DFT (r2SCAN) predicts that orthorhombic Ca2SiN2 (Cmce, #64) has a modulus of rigidity of 50.4 GPa, an elastic modulus (E) of 127 GPa, a negative ratio of transverse to axial strain of 0.27, a calculated density of 2.99 g/cc, a B of 90.2 GPa and a universal anisotropy index A^U of 0.93.
r2SCAN+U+rVV10 predicts that InCrSbF6 (P1) has a modulus of rigidity of 8.7 GPa, an elastic modulus (E) of 23.2 GPa, a negative ratio of transverse to axial strain of 0.33, a calculated density of 4.66 g/cc, a B of 20.8 GPa and a universal anisotropy index A^U of 3.4.
r2SCAN+rVV10 gives monoclinic Cd2Ge2As3P (C2, #5) a modulus of rigidity of 33 GPa and an elastic modulus (E) of 84 GPa.
DFT (r2SCAN) predicts that MnFe2B4 (Immm) has a modulus of rigidity of 170 GPa and an elastic modulus (E) of 411 GPa.
DFT (r2SCAN) predicts that KH2PO4 (P21/c) has a modulus of rigidity of 13.6 GPa, an elastic modulus (E) of 34.9 GPa, a negative ratio of transverse to axial strain of 0.28, a calculated density of 2.35 g/cc, a B of 25.2 GPa and a universal anisotropy index A^U of 1.4. Experiment gives KH2PO4 (I-42d) a Poisson's ratio of 0.23 (single crystal). Experiment gives KH2PO4 (phase not stated) a density of 2338 kg/m³ (single crystal, tetragonal -42m). Experiment gives KH2PO4 (tetragonal, I-42d) a bulk modulus of 26.7 GPa (single crystal, 293 K, Reuss value from single-crystal elastic constants).
DFT (r2SCAN) predicts that orthorhombic Ga2Ru5Hf2 (Cmcm, #63) has a modulus of rigidity of 93 GPa and an elastic modulus (E) of 245 GPa.
r2SCAN+U predicts that rhombohedral NiPtB2O6 (R-3, #148) has a modulus of rigidity of 96.6 GPa, an elastic modulus (E) of 248 GPa, a negative ratio of transverse to axial strain of 0.28, a calculated density of 6.79 g/cc, a B of 181 GPa and a universal anisotropy index A^U of 1.0.
DFT (r2SCAN) gives tetragonal Pt6TiSc (P4/mmm, #123) a modulus of rigidity of 109 GPa, an elastic modulus (E) of 284 GPa, a negative ratio of transverse to axial strain of 0.30, a calculated density of 17 g/cc, a B of 238 GPa and a universal anisotropy index A^U of 0.30.
DFT (r2SCAN) predicts that Zr6AlO (R-3) has a modulus of rigidity of 43.6 GPa, an elastic modulus (E) of 116 GPa, a negative ratio of transverse to axial strain of 0.33, a calculated density of 6.18 g/cc, a B of 113 GPa and a universal anisotropy index A^U of 0.97.
DFT (r2SCAN) predicts that tetragonal Zr3Ge2 (P4/mbm, #127) has a modulus of rigidity of 86 GPa and an elastic modulus (E) of 211 GPa.
DFT (r2SCAN) predicts that Sr3BiN (Pm-3m) has a modulus of rigidity of 40 GPa and an elastic modulus (E) of 94 GPa.
DFT (r2SCAN) gives ScNb3Fe8 (R3m) a modulus of rigidity of 92.9 GPa, an elastic modulus (E) of 232 GPa, a negative ratio of transverse to axial strain of 0.25, a calculated density of 7.69 g/cc, a B of 156 GPa and a universal anisotropy index A^U of 0.08.
DFT (r2SCAN) predicts that tetragonal Sn4Ag3SiP6 (I-42m, #121) has a modulus of rigidity of 32 GPa and an elastic modulus (E) of 83 GPa.
r2SCAN+rVV10 gives monoclinic Sc4SiTe3 (P2/c, #13) a modulus of rigidity of 42 GPa and an elastic modulus (E) of 105 GPa.
DFT (r2SCAN) gives orthorhombic RhW3Nb4 (Pmmm, #47) a modulus of rigidity of 89.3 GPa, an elastic modulus (E) of 238 GPa, a negative ratio of transverse to axial strain of 0.33, a calculated density of 12.8 g/cc, a B of 240 GPa and a universal anisotropy index A^U of 0.21.
r2SCAN+rVV10 gives α-lithium amidoborane (LiBNH5) a modulus of rigidity of 11.4 GPa, an elastic modulus (E) of 29.0 GPa, a negative ratio of transverse to axial strain of 0.27, a calculated density of 1.05 g/cc, a B of 20.7 GPa and a universal anisotropy index A^U of 1.2.
DFT (r2SCAN) gives cubic Co15Sc17 (Fm-3m, #225) a modulus of rigidity of 59 GPa and an elastic modulus (E) of 146 GPa.
DFT (r2SCAN) predicts that ScZr2InN (P4/mmm) has a modulus of rigidity of 39.7 GPa, an elastic modulus (E) of 108 GPa, a negative ratio of transverse to axial strain of 0.37, a calculated density of 6.55 g/cc, a B of 135 GPa and a universal anisotropy index A^U of 5.5.
r2SCAN+rVV10 gives orthorhombic Zn5Te4S (Imm2, #44) a modulus of rigidity of 26.8 GPa, an elastic modulus (E) of 69.4 GPa, a negative ratio of transverse to axial strain of 0.29, a calculated density of 5.52 g/cc, a B of 56.1 GPa and a universal anisotropy index A^U of 0.76.
DFT (PBEsol) gives VCoB3 (Cmcm) a modulus of rigidity of 220 GPa and an elastic modulus (E) of 533 GPa.
DFT (r2SCAN) gives tetragonal RuV7 (I4/mmm, #139) a modulus of rigidity of 49.9 GPa, an elastic modulus (E) of 139 GPa, a negative ratio of transverse to axial strain of 0.39, a calculated density of 7.22 g/cc, a B of 216 GPa and a universal anisotropy index A^U of 1.5.
r2SCAN+U predicts that monoclinic MnCsPO3F3 (P2_1, #4) has a modulus of rigidity of 19.2 GPa, an elastic modulus (E) of 48.4 GPa, a negative ratio of transverse to axial strain of 0.26, a calculated density of 3.77 g/cc, a B of 31.7 GPa and a universal anisotropy index A^U of 0.56.
DFT (r2SCAN) predicts that trigonal WPdSrO6 (P312, #149) has a modulus of rigidity of 42.8 GPa, an elastic modulus (E) of 113 GPa, a negative ratio of transverse to axial strain of 0.32, a calculated density of 6.25 g/cc, a B of 93.8 GPa and a universal anisotropy index A^U of 0.83.
DFT (r2SCAN) predicts that tetragonal YbSi3 (I4/mmm, #139) has a modulus of rigidity of 62.0 GPa, an elastic modulus (E) of 146 GPa, a negative ratio of transverse to axial strain of 0.18, a calculated density of 6.28 g/cc, a B of 75.9 GPa and a universal anisotropy index A^U of 0.06.
DFT (PBEsol) gives cubic Ni4GeSi7 (P-43m, #215) a modulus of rigidity of 48 GPa and an elastic modulus (E) of 131 GPa.
DFT (r2SCAN) predicts that monoclinic ScAgCaS3 (P2_1/m, #11) has a modulus of rigidity of 29.6 GPa, an elastic modulus (E) of 76.4 GPa, a negative ratio of transverse to axial strain of 0.29, a calculated density of 3.90 g/cc, a B of 59.6 GPa and a universal anisotropy index A^U of 0.88.
DFT (r2SCAN) gives monoclinic Zn2PdSr2 (C2/m, #12) a modulus of rigidity of 13.9 GPa, an elastic modulus (E) of 37.1 GPa, a negative ratio of transverse to axial strain of 0.33, a calculated density of 5.24 g/cc, a B of 36.3 GPa and a universal anisotropy index A^U of 1.0.
DFT (r2SCAN) predicts that Cu2In2SiS6 (Cc) has a modulus of rigidity of 28 GPa and an elastic modulus (E) of 71 GPa.
r2SCAN+rVV10 gives trigonal BiNd2O2 (P-3m1, #164) a modulus of rigidity of 19 GPa and an elastic modulus (E) of 54 GPa.
DFT (r2SCAN) gives tetragonal PdIrAs (P4/nmm, #129) a modulus of rigidity of 30.3 GPa, an elastic modulus (E) of 85.9 GPa, a negative ratio of transverse to axial strain of 0.42, a calculated density of 13 g/cc, a B of 177 GPa and a universal anisotropy index A^U of 13.
DFT (r2SCAN) predicts that monoclinic HfLi2O3 (C2/c, #15) has a modulus of rigidity of 69.3 GPa, an elastic modulus (E) of 173 GPa, a negative ratio of transverse to axial strain of 0.25, a calculated density of 6.70 g/cc, a B of 98.7 GPa and a universal anisotropy index A^U of 1.7. Measurements on HfLi2O3 (Cc) find a density of 6.54 g/cm³ (directly measured, not X-ray density).
r2SCAN+rVV10 gives monoclinic LaCaBa2Te4 (P2/m, #10) a modulus of rigidity of 22.8 GPa, an elastic modulus (E) of 57.7 GPa, a negative ratio of transverse to axial strain of 0.27, a calculated density of 5.35 g/cc, a B of 41.0 GPa and a universal anisotropy index A^U of 1.9.